r2SCAN with spin–orbit coupling gives n-type carriers in half-Heusler ErPtSb (remark: The undoped crystal's own electrons and holes change the coefficient by 10 μV/K or more up to 10¹⁸ per cm³ at 600 K and up to 10¹⁹ at 900 K, and the second set's often at heavier doping and lower temperature too. Those values hang on the gap, and on giving electrons and holes the same relaxation time. In the DFT code and without spin-orbit coupling, HSE06 gives these bands a gap of 0.67 eV) a thermoelectric power at 600 K and a carrier density of 1e+18 cm⁻³ of -104 μV/K, a thermoelectric power at 600 K and a carrier density of 1e+19 cm⁻³ of -191 μV/K, a thermoelectric power at 600 K and a carrier density of 1e+20 cm⁻³ of -209 μV/K and a thermoelectric power at 600 K and a carrier density of 1e+21 cm⁻³ of -126 μV/K.
r²SCAN gives Sr2PtO3 (space group Immm) a C44 of 65.7 GPa, a C55 of 44.5 GPa and a C66 of 37.6 GPa.
r²SCAN predicts that Cu2Ag2Au3 (space group Cmmm) has an ε2^inter(0.5 eV) of 59, an ε2^inter(0.75 eV) of 27, an ε2^inter(1 eV) of 12, an ε2^inter(1.25 eV) of 6.1, an ε2^inter(1.5 eV) of 4.1 and an ε2^inter(2 eV) of 6.9.
r2SCAN+rVV10 predicts that ordered Sn0.5Ge0.5Se0.5S0.5 (space group R3m) has a highest principal lattice thermal conductivity (LTC) at 300 K from an r2SCAN phonon BTE calculation of 6.76 W/m·K.